Simulation summary

Calculations on stannite-type ZnAg₂GeS₄ with r²SCAN+SOC yield a volume of the conventional unit cell (16 atoms) of 342.9 Å³.

Calculations on CdTe₂O₅ (C2/c, #15) with MS1 yield a volume of the conventional unit cell (32 atoms) of 526.1 Å³.

With DFT-PBEsol, we obtain for rock-salt tin arsenide a volume of the conventional unit cell (Z = 4) of 185.9 Å³ and a volume per atom of 23.24 Å³.

Calculations on NiO₂ (nickel dioxide) (Fd3̄m, #227) with MACE-MPA-0 (machine-learned potential) yield a volume of the conventional unit cell (48 atoms) of 501.2 Å³.

Calculations on ZrMo₂O₈ (zirconium molybdate) (Pmn2₁, #31) with PET-MAD-S 1.6 (machine-learned potential) yield a volume of the conventional unit cell (22 atoms) of 397.7 Å³ and a volume per atom of 18.08 Å³.

With PET-OMat-S (machine-learned potential), we obtain for FeSbO₄ (iron(III) antimonate) (I4₁md, #109) a volume of the conventional unit cell (Z = 4) of 276.0 Å³.

With DFT-r2SCAN, we obtain for Mn5FeC3 (P2/m) a volume of the conventional unit cell of 186.7 Å³ and a number of atoms in the cell of 18.

With DFT-r2SCAN, we obtain for CuMnGaS3 (Cm) a volume of the conventional unit cell of 234.1 Å³ and a number of formula units Z of 2.

Calculations on Au₅RbCs₄ (Cmcm, #63) with DFT-r2SCAN yield a volume of the conventional unit cell of 1572 Å³ and a number of formula units Z of 4.

With r²SCAN+rVV10, we obtain for Mn₅Pb₂O₁₂ (P1̄, #2) a volume of the conventional unit cell of 244.3 Å³, a number of atoms in the cell of 19 and a volume per atom of 12.86 Å³.

Calculations on Pd₅Rh₄Ge (P4/m, #83) with DFT-r2SCAN yield a volume of the conventional unit cell of 143.4 Å³ and a number of formula units Z of 1.

With DFT-PBEsol, we obtain for Zn₆Ru (Fm3̄m, #225) a volume of the conventional unit cell of 411.2 Å³ and a number of atoms in the cell of 28.

Calculations on GaRu₂W (Fm3̄m, #225) with DFT-r2SCAN yield a volume of the conventional unit cell (16 atoms) of 227.1 Å³.

Calculations on LiAuGe (P63/mmc) with DFT-PBEsol yield a volume of the conventional unit cell of 97.74 Å³ and a number of atoms in the cell of 6.

With PET-OMAD-S (machine-learned potential), we obtain for Mo3Si5C8 (P3m1) a volume of the conventional unit cell (16 atoms) of 178.9 Å³.

Calculations on La2NiHfO6 (P21/c) with r²SCAN+U+rVV10 yield a volume of the conventional unit cell (Z = 2) of 258.8 Å³.

With DFT-r2SCAN, we obtain for CrBeLa₃S₇ (P6₃, #173) a volume of the conventional unit cell of 536.9 Å³ and a number of formula units Z of 2.

Calculations on Be₂Pt₃Nd (P6/mmm, #191) with DFT-r2SCAN yield a volume of the conventional unit cell (Z = 1) of 92.04 Å³.

Calculations on RhCoMoTa (Pmmm, #47) with r²SCAN+rVV10 yield a volume of the conventional unit cell of 56.24 Å³ and a number of atoms in the cell of 4.

Calculations on ZnSb₂Te (R3m, #160) with PET-OMAD-S+D3(BJ) (machine-learned potential) yield a volume of the conventional unit cell (hexagonal axes, Z = 3) of 345.1 Å³.

Calculations on C₁₈H₁₂N₂S₂ (P1̄, #2) with r²SCAN+D3(BJ) yield a volume of the conventional unit cell (Z = 1) of 353.3 Å³.

Calculations on Ni₂O₃ (dinickel trioxide) (R3̄c, #167) with r²SCAN+U yield a volume of the conventional unit cell (hexagonal axes) of 273.3 Å³ and a number of formula units Z of 6.

Calculations on GaFe₅ (C2/m, #12) with DFT-HSE06 yield a volume of the conventional unit cell (Z = 2) of 152.2 Å³.

Calculations on InGaBP₃ (P3m1, #156) with PET-OMat-S (machine-learned potential) yield a volume of the conventional unit cell of 116.2 Å³ and a number of atoms in the cell of 6.

With PBEsol+U, we obtain for IrCeSi₃ (I4mm, #107) a volume of the conventional unit cell of 171.2 Å³, a number of formula units Z of 2 and a volume per atom of 17.12 Å³.

Calculations on Ag₂GeSiTe₄ (Fmm2, #42) with DFT-PBEsol yield a volume of the conventional unit cell of 942.1 Å³ and a number of formula units Z of 4.

Calculations on ZrGaS (P4/nmm, #129) with DFT-r2SCAN yield a volume of the conventional unit cell (Z = 2) of 107.5 Å³ and a volume per atom of 17.91 Å³.

With PET-OMat-S (machine-learned potential), we obtain for Cs2MgCdAs2 (P-4m2) a volume of the conventional unit cell of 197.1 Å³ and a number of formula units Z of 1.

Calculations on Ir₆TaHf (Fm3̄m, #225) with DFT-r2SCAN yield a volume of the conventional unit cell (Z = 4) of 481.3 Å³.

With DFT-r2SCAN, we obtain for LiSCN (lithium rhodanide) (Pnma, #62) a volume of the conventional unit cell of 241.3 Å³ and a number of atoms in the cell of 16.

With PET-OMAD-S (machine-learned potential), we obtain for Ga₂Se₃ (digallium triselenide) (R3̄c, #167) a volume of the conventional unit cell (hexagonal axes) of 639.2 Å³, a number of atoms in the cell of 30 and a volume per atom of 21.31 Å³.

Calculations on FeAgF₅ (C2/m, #12) with r²SCAN+U yield a volume of the conventional unit cell (28 atoms) of 401.0 Å³ and a volume per atom of 14.32 Å³.